Calculated properties

| Crystal | Space group | Method | Formation energy [eV/atom] |
|---|---|---|---|
| Be$_4$MoO$_3$N$_2$ | P3m1 | DFT (r2SCAN) | -2.11 |